Calculated properties

Compound  Symmetry  Case  Theory  Remark  Highest power factor over relaxation time (300 K) [×10¹⁰ W/(m K² s)]  Highest power factor over relaxation time (600 K) [×10¹⁰ W/(m K² s)]  Highest power factor over relaxation time (900 K) [×10¹⁰ W/(m K² s)]
In2GeS4  Pnma  electrons  HSE06 with spin–orbit coupling  -  2.3  7.1  16
GeAsP  P21  holes  r2SCAN with spin–orbit coupling  The undoped crystal's own electrons and holes change the coefficient by 10 μV/K or more up to 10¹⁸ per cm³ at 900 K, and the second set's often at heavier doping and lower temperature too. Those values hang on the gap, and on giving electrons and holes the same relaxation time. r2SCAN usually makes a gap too narrow. HSE06 gives these bands a gap of 1.42 eV  20  52  87
SrTiV2O8  C2/m  holes  HSE06 with spin–orbit coupling  -  8.5  19  26
stannite SnCdAg2Se4  -  mobile holes (h⁺)  r2SCAN with spin–orbit coupling  The undoped crystal's own electrons and holes change the coefficient by 10 μV/K or more up to 10¹⁸ per cm³ at 300 K, up to 10¹⁹ at 600 K and up to 10²⁰ at 900 K, and the second set's often at heavier doping and lower temperature too. Those values, of which some even have their sign reversed, hang on the gap, and on giving electrons and holes the same relaxation time. r2SCAN usually makes a gap too narrow. HSE06 gives these bands a gap of 0.65 eV  12  38  62
Ga3Fe  P4_2/mnm, #136  mobile holes (h⁺)  HSE06 with spin–orbit coupling  -  13  29  41
SnZnAg2Te3S  Cm, #8  mobile holes (h⁺)  HSE06 with spin–orbit coupling  -  12  31  48
TaGa3Ca3Si2O14  P321, #150  mobile holes (h⁺)  r2SCAN with spin–orbit coupling  The holes are so heavy that they may hop rather than move in bands, which the calculation assumes  15  15  14
TaInO4  Cmmm, #65  mobile holes (h⁺)  HSE06 with spin–orbit coupling  -  5.7  31  59
YKGeS4  P2_1, #4  conduction electrons  r2SCAN with spin–orbit coupling  -  12  19  23
CdMg2SeS2  Cmc2_1, #36  conduction electrons  HSE06 with spin–orbit coupling  -  2.0  5.4  9.7
Au2Ba  P6/mmm, #191  conduction electrons  r2SCAN with spin–orbit coupling  The undoped crystal's own electrons and holes change the coefficient by 10 μV/K or more up to 10²¹ per cm³ at 300 K, up to 10²¹ at 600 K and up to 10²¹ at 900 K, and the second set's often at heavier doping and lower temperature too. Those values hang on the overlap, and on giving electrons and holes the same relaxation time. r2SCAN can close a real gap. HSE06 gives these bands no gap  1.7  5.5  10
SmMgIn  P-62m  electrons  r2SCAN with spin–orbit coupling  The undoped crystal's own electrons and holes change the coefficient by 10 μV/K or more up to 10²¹ per cm³ at 300 K, up to 10²¹ at 600 K and up to 10²¹ at 900 K, and the second set's often at heavier doping and lower temperature too. Those values hang on the overlap, and on giving electrons and holes the same relaxation time. r2SCAN can close a real gap. In the DFT code and without spin-orbit coupling, HSE06 gives these bands no gap  2.9  9.2  14